Simulation summary

Compound, Symmetry, Method, Unit cell volume (Z = 2) [Å³], Volume per atom [Å³]
MnNaTe2, Pc, r²SCAN, 246.9, 30.86